Computed values

r²SCAN+rVV10 run on K2SnAs2 (Ibam) finished: volume of the unit cell (20 atoms) = 662.6 Å³
r²SCAN+rVV10 run on SeO2 (Pbcm) finished: volume of the unit cell = 167.4 Å³, number of formula units Z = 4
r²SCAN run on tetragonal Li5N (No. 136) finished: volume of the unit cell = 389.3 Å³, number of formula units Z = 4
PBEsol run on trigonal Mg3Cu5S7Se (No. 156) finished: volume of the unit cell (Z = 1) = 308.7 Å³
HSE06+D3 run on Cu3Sn4Te2I7 (P3m1) finished: volume of the unit cell = 513.0 Å³, number of formula units Z = 1
revTPSS run on Ba2HfGeO6 (P4/mmm) finished: volume of the unit cell (10 atoms) = 131.5 Å³, volume per atom = 13.15 Å³
PBEsol run on Rb2MnBr4 (I4/mmm) (remark: not the ground state) finished: volume of the unit cell (Z = 2) = 467.0 Å³
r²SCAN run on hexagonal AcZn2 (No. 194) finished: volume of the unit cell (6 atoms) = 152.6 Å³
PET-MAD-S 1.6 (machine-learned potential) run on monoclinic Ag8SbAsP (No. 5) finished: volume of the unit cell = 429.3 Å³, number of formula units Z = 2
PET-OMat-S (machine-learned potential) run on scheelite-type lutetium orthovanadate finished: volume of the unit cell (24 atoms) = 277.6 Å³
r²SCAN run on hcp Au (P63/mmc) finished: volume of the unit cell (2 atoms) = 35.12 Å³
r²SCAN run on Fe3IrO6 (Ia-3) finished: volume of the unit cell (80 atoms) = 840.8 Å³
PBEsol run on MgNi2Pd9Te2 (P4mm) finished: volume of the unit cell = 217.4 Å³, number of atoms in the cell = 14, volume per atom = 15.53 Å³
optB86b-vdW run on SrCaSn2Te2S2 (P2/m) finished: volume of the unit cell = 238.7 Å³, number of formula units Z = 1, volume per atom = 29.84 Å³
r²SCAN+rVV10 run on orthorhombic BaCuP (No. 63) finished: volume of the unit cell (Z = 4) = 330.1 Å³
PBEsol run on Na2CdZnP2 (P-6m2) finished: volume of the unit cell = 126.9 Å³, number of formula units Z = 1
r²SCANh run on triclinic TiZn16Ge15As8P24 (No. 1) finished: volume of the unit cell = 1313 Å³, number of atoms in the cell = 64
SevenNet-0 (machine-learned potential) run on tetragonal IrNiCu4Ga4 (No. 99) (remark: doubtful: it relaxed to a cell whose proportions differ from the given one's by over 8%) finished: volume of the unit cell = 134.3 Å³, number of atoms in the cell = 10
PET-OMAD-S (machine-learned potential) run on Ca3V2O7 (I4/mmm) finished: volume of the unit cell (24 atoms) = 268.2 Å³
r²SCAN run on Mg4SiN4 (Pbca) finished: volume of the unit cell (72 atoms) = 829.4 Å³, volume per atom = 11.52 Å³
HSE06 run on CdBi4Sb4Se (R3m) finished: volume of the unit cell (hexagonal axes, Z = 3) = 1258 Å³
PBEsol+D3(BJ) run on orthorhombic In3NPAs (No. 44) finished: volume of the unit cell = 267.7 Å³, number of formula units Z = 2
HISS+SOC run on tetragonal CsK4CuO2S (No. 123) finished: volume of the unit cell = 252.5 Å³, number of formula units Z = 1
PET-OMat-S (machine-learned potential) run on Nb3Ga2 (P4/mbm) finished: volume of the unit cell = 170.6 Å³, number of formula units Z = 2
r²SCAN run on rhombohedral Co2Sn3Te3 (No. 148) finished: volume of the unit cell (hexagonal axes) = 2288 Å³, number of atoms in the cell = 96
r²SCAN+rVV10 run on monoclinic Pr3SbSe3 (No. 5) finished: volume of the unit cell = 759.4 Å³, number of formula units Z = 4
r²SCAN+rVV10 run on trigonal ZrTi2Cl6 (No. 162) finished: volume of the unit cell (Z = 1) = 187.7 Å³
WC run on tetragonal Pb4CdSeTe4 (No. 139) finished: volume of the unit cell (Z = 2) = 634.8 Å³
MACE-MPA-0 (machine-learned potential) run on Ti2CrCo (P4/mmm) finished: volume of the unit cell = 53.51 Å³, number of formula units Z = 1, volume per atom = 13.38 Å³
r²SCAN+rVV10 run on rhombohedral Sr2AgO2Br (No. 166) finished: volume of the unit cell (hexagonal axes) = 410.4 Å³, number of atoms in the cell = 18
r²SCAN run on FeB-type MnB (Pnma) finished: volume of the unit cell = 66.56 Å³, number of atoms in the cell = 8
HSEsol run on B20 RuGe (P213) finished: volume of the unit cell = 110.0 Å³, number of formula units Z = 4, volume per atom = 13.75 Å³